Q: What does r2SCAN+U+rVV10 give for Gd3CuO6 in R-3?
A: The unit cell volume (hexagonal axes, Z = 6) is 826.2 Å³.

Q: What does r2SCAN give for Ga5Y3O4 in C2, #5?
A: The cell volume (Z = 2) is 426.6 Å³.

Task: estimate the MACE-MPA-0 (a learned potential that was trained on PBE), at its own relaxed structure and not DFT's result for Sn3Lu5 in P6_3/mcm, #193.
Answer: unit cell volume (Z = 2) 427.4 Å³ and volume per atom 26.71 Å³

Task: estimate the r2SCAN result for Ti2Co5SiB2 in P4/mbm.
Answer: unit cell volume 204.2 Å³, number of formula units Z 2 and volume per atom 10.21 Å³

Task: estimate the PBEsol result for Al2PtOs3ZrHfSr in Pmmn, #59.
Answer: unit cell volume 330.5 Å³, number of formula units Z 2 and volume per atom 18.36 Å³

Q: What does r2SCAN give for CuAuBa2P2 in P-6m2, #187?
A: The unit-cell volume (6 atoms) is 148.1 Å³ and the volume per atom is 24.68 Å³.

Task: estimate the LDA result for Ni3Co in R-3m, #166.
Answer: volume of the conventional unit cell (hexagonal axes, 12 atoms) 120.4 Å³

Q: What does r2SCAN give for La2ScTe2S2 in I4/mmm?
A: The unit cell volume (14 atoms) is 385.5 Å³.

Task: estimate the PBEsol result for rhodium metal (Rh) in Fm-3m, #225.
Answer: volume of the unit cell (4 atoms) 54.00 Å³

Task: estimate the r2SCAN result for GaInO2 in P2_1/m, #11.
Answer: unit-cell volume 1019 Å³ and number of formula units Z 18

Q: What does r2SCAN give for spinel ZnGa2O4 in Fd-3m?
A: The volume of the conventional unit cell (56 atoms) is 577.4 Å³ and the volume per atom is 10.31 Å³.

Q: What does EAM (force field) give for AlCu4Ti in Cmmm, #65?
A: The unit cell volume (12 atoms) is 166.3 Å³.

Q: What does r2SCAN+rVV10 give for ThBi2O4Se in P4/mmm, #123?
A: The unit cell volume is 136.6 Å³ and the number of atoms in the cell is 8.

Q: What does r2SCAN give for Nb2V3Ge in R-3m?
A: The cell volume (hexagonal axes) is 270.0 Å³, the number of formula units Z is 3 and the volume per atom is 15.00 Å³.

Task: estimate the r2SCAN result for Bi2Mn2Sr in P-3m1, #164 (remark: not the ground state).
Answer: volume of the conventional unit cell (5 atoms) 154.8 Å³ and volume per atom 30.96 Å³

Q: What does r2SCAN give for GaCuMn2 in I4/mmm, #139?
A: The unit-cell volume is 109.3 Å³ and the number of formula units Z is 2.

Q: What does HSE06 give for ZnCd2SeSTe in Imm2, #44?
A: The unit-cell volume is 331.1 Å³ and the number of formula units Z is 2.

Q: What does PBEsol give for SnCoCd2 in P6_3/mmc, #194?
A: The cell volume V (8 atoms) is 146.8 Å³.

Task: estimate the r2SCAN result for Y2PS in R-3m, #166.
Answer: cell volume (hexagonal axes, 12 atoms) 265.0 Å³

Task: estimate the rev-vdW-DF2 result for LiBiTe2 in I41/amd.
Answer: unit cell volume (Z = 4) 476.0 Å³ and volume per atom 29.75 Å³

Q: What does r2SCAN give for Th5N6 in C2/m, #12?
A: The cell volume (44 atoms) is 759.9 Å³.

Task: estimate the r2SCAN result for TiLaSbO6 in P312, #149.
Answer: unit cell volume 122.7 Å³ and number of formula units Z 1

Q: What does PET-OMat-S (machine-learned potential) give for Cs4Sr4P2BiAs in I4mm, #107?
A: The unit cell volume (24 atoms) is 1040 Å³.

Q: What does PBE give for URbSe2 in R-3m, #166?
A: The conventional cell volume (hexagonal axes, 12 atoms) is 379.0 Å³.

Task: estimate the r2SCAN result for Si11As7 in P2/m, #10.
Answer: volume of the conventional unit cell (Z = 2) 929.2 Å³

Task: estimate the r2SCAN result for SnCr3C in Cmcm, #63.
Answer: cell volume 277.8 Å³ and number of formula units Z 4

Task: estimate the PBEsol result for Ba6In4AsP7 in P1.
Answer: volume of the conventional unit cell 530.5 Å³ and number of formula units Z 1

Q: What does PBE give for Pd2TbP2 in I4/mmm, #139?
A: The conventional cell volume (10 atoms) is 167.3 Å³.

Task: estimate the r2SCAN result for vanadium nitride (VN) in P6_3/mmc, #194.
Answer: volume of the conventional unit cell 33.97 Å³ and number of atoms in the cell 4

Task: estimate the SevenNet-0 (machine-learned potential) result for Ta3SnCGe3 in Cm, #8 (remark: doubtful: it relaxed to a cell whose proportions differ from the given one's by over 8%).
Answer: volume of the unit cell (Z = 2) 275.5 Å³

Q: What does PBE+U give for AlGd3MgS7 in P6_3, #173?
A: The cell volume V is 517.4 Å³, the number of formula units Z is 2 and the volume per atom is 21.56 Å³.

Q: What does PBEsol give for iron(III) oxide (Fe2O3) in R-3c, #167?
A: The volume of the conventional unit cell (hexagonal axes, 30 atoms) is 252.1 Å³.